Calculated properties

Task: estimate the r²SCAN+U result for Br6 Ca1 K1 Np1 [P-31c].
Answer: η of the EFG at Br 0.46, abs(C_Q) for Br 56.2 MHz and max. NQR freq. (Br) 29.1 MHz